DFT results

NiYSiN (#129) by r²SCAN → imaginary part of the interband dielectric function at 3 eV 9.2, imaginary part of the interband dielectric function at 5 eV 7.0
Ni$_{2}$MgLa$_{2}$ (#65) by r²SCAN → imaginary part of the interband dielectric function at 3 eV 10, imaginary part of the interband dielectric function at 5 eV 4.8
Sn$_{3}$Cu$_{4}$MgSr$_{2}$ (#115) by r²SCAN → imaginary part of the interband dielectric function at 0.5 eV 58, imaginary part of the interband dielectric function at 0.75 eV 34, imaginary part of the interband dielectric function at 1 eV 24, imaginary part of the interband dielectric function at 1.25 eV 18, imaginary part of the interband dielectric function at 1.5 eV 16, imaginary part of the interband dielectric function at 2 eV 11
Rh$_{2}$BiTe$_{3}$ (#164) by r2SCAN+rVV10 → imaginary part of the interband dielectric function at 3 eV 15, imaginary part of the interband dielectric function at 5 eV 6.2
Ba2LaTe3 (P-3m1) by r2SCAN+rVV10 → imaginary part of the interband dielectric function at 3 eV 3.4, imaginary part of the interband dielectric function at 5 eV 6.7
Pd$_{2}$FeMg (#123) by r²SCAN → imaginary part of the interband dielectric function at 0.5 eV 60, imaginary part of the interband dielectric function at 0.75 eV 67, imaginary part of the interband dielectric function at 1 eV 50, imaginary part of the interband dielectric function at 1.25 eV 31, imaginary part of the interband dielectric function at 1.5 eV 26, imaginary part of the interband dielectric function at 2 eV 21
Ba2Pd4CuSn3 (P-4m2) by r²SCAN → imaginary part of the interband dielectric function at 0.5 eV 74, imaginary part of the interband dielectric function at 0.75 eV 47, imaginary part of the interband dielectric function at 1 eV 23, imaginary part of the interband dielectric function at 1.25 eV 17, imaginary part of the interband dielectric function at 1.5 eV 13, imaginary part of the interband dielectric function at 2 eV 9.5
Ba3Au4Al4 (I-43m) by r²SCAN → imaginary part of the interband dielectric function at 3 eV 8.8, imaginary part of the interband dielectric function at 5 eV 4.9
PtEuH$_{6}$ (#166) by r²SCAN → imaginary part of the interband dielectric function at 3 eV 0.63, imaginary part of the interband dielectric function at 5 eV 5.4
Pt2AuIn2 (Immm) by r²SCAN → imaginary part of the interband dielectric function at 0.5 eV 47, imaginary part of the interband dielectric function at 0.75 eV 61, imaginary part of the interband dielectric function at 1 eV 36, imaginary part of the interband dielectric function at 1.25 eV 15, imaginary part of the interband dielectric function at 1.5 eV 9.6, imaginary part of the interband dielectric function at 2 eV 10
TaNb6In (Pm-3) by r²SCAN → imaginary part of the interband dielectric function at 0.5 eV 153, imaginary part of the interband dielectric function at 0.75 eV 92, imaginary part of the interband dielectric function at 1 eV 62, imaginary part of the interband dielectric function at 1.25 eV 51, imaginary part of the interband dielectric function at 1.5 eV 39, imaginary part of the interband dielectric function at 2 eV 28
La6GeAs3S2 (C2/m) by r2SCAN+rVV10 → imaginary part of the interband dielectric function at 0.5 eV 8.6, imaginary part of the interband dielectric function at 0.75 eV 6.6, imaginary part of the interband dielectric function at 1 eV 8.6, imaginary part of the interband dielectric function at 1.25 eV 7.9, imaginary part of the interband dielectric function at 1.5 eV 6.3, imaginary part of the interband dielectric function at 2 eV 5.7